DFT results

ordered Sn0.5Ge0.5Te (space group R3m), Te-site N, site 3a at 0 0 0.78 by DFT-HSE06 => (0/−) charge transition level above the VBM 0.00 eV, (0/−) charge transition level below the CBM 0.28 eV